{"formula": "BePt4S5", "sg": "I-4m2", "case": "(001) surface", "xc": "r2SCAN meta-GGA", "remark": "may be polar", "surface formation energy [J/m^2]": 2.0}
{"formula": "CaN5OTa3", "sg": "#40", "case": "(0 1 0) surface", "xc": "r2SCAN meta-GGA", "surface formation energy [J/m^2]": 1.9}
{"formula": "AgCNS", "sg": "#15", "case": "(0 1 0) surface, top layer S, then C", "xc": "r2SCAN meta-GGA", "surface formation energy [J/m^2]": 0.1}
{"formula": "AgCs", "sg": "#225", "case": "(1 1 0) surface", "xc": "r2SCAN+rVV10", "surface formation energy [J/m^2]": 0.2}